Computed values

compound  space group  case  theory  phonon thermal conductivity [W m-1 K-1]  monoisotopic lattice thermal conductivity [W m-1 K-1]  lattice thermal conductivity κ_L for 100 nm grains [W m-1 K-1]  phononic thermal diffusivity [mm²/s]  heat capacity at constant volume (C_v) [MJ/(m³ K)]  heat-capacity-weighted relative anharmonic linewidth (% of phonon frequency)
Ce3CuSiS7  P63  for T = 300 K  r²SCAN  2.3  2.4  1.5  1.4  1.69  1.8
PtSnS4  P2/m  at 300 K  r²SCAN+rVV10  27  28  12  15  1.76  0.69